Q: What does r2SCAN give for La3NiZn3 [Imm2, no. 44]?
A: The enthalpy of formation is -0.32 eV atom⁻¹.

Task: estimate the r2SCAN+rVV10 result for Cl3EuFr [P4/mbm, no. 127].
Answer: enthalpy of formation -2.61 eV atom⁻¹

Q: What does r2SCAN give for Hf2Na3PaS6 [C2/m, no. 12]?
A: The enthalpy of formation is -1.67 eV atom⁻¹.

Task: estimate the PBEsol result for Pt2AlGe [P21/c].
Answer: enthalpy of formation -0.75 eV atom⁻¹

Q: What does PBEsol give for RbAsH4 [C2]?
A: The enthalpy of formation is 0.02 eV atom⁻¹.

Q: What does r2SCAN give for Zr3Cu2Zn3 [P-62m]?
A: The enthalpy of formation is -0.20 eV atom⁻¹.

Task: estimate the r2SCAN result for Ge3Te4 [Cmmm, no. 65].
Answer: enthalpy of formation 0.04 eV atom⁻¹

Q: What does r2SCAN+rVV10 give for Ba2HP [P21/c, no. 14]?
A: The enthalpy of formation is -1.05 eV atom⁻¹.